Computed values

Task: estimate the r2SCAN+rVV10 result for beta-CuSCN (space group P6₃mc, hexagonal).
Answer: density 3.04 g/cm³ and cohesive energy 4.78 eV/atom
As measured, CuSCN (phase not stated) has a density of 2.846 g/cm³.

Q: What does r2SCAN give for NaTlO₂ (space group R3̄m, rhombohedral)?
A: The shear modulus is 43.7 GPa and the Young's modulus is 113 GPa.

Task: estimate the PET-MAD-S 1.6 (machine-learned potential) result for Na₄BaS₂Br₂ (space group P4/mmm, tetragonal) (remark: doubtful: the cell is unstable against strain in DFT).
Answer: shear modulus (Hill average) 7.77 GPa, Young's modulus (Hill average) 20.77 GPa, elastic constant C11 32.91 GPa, elastic constant C12 19.21 GPa, elastic constant C13 14.13 GPa and elastic constant C33 30.29 GPa

Task: estimate the PBEsol result for fluorite-type AuIn₂.
Answer: lowest optical phonon at the zone centre (negative if imaginary) 118.2 cm⁻¹